Computed values

Task: estimate the r2SCAN result for LiAuF2 in R-3m.
Answer: total magnetic moment per formula unit 0.00 μB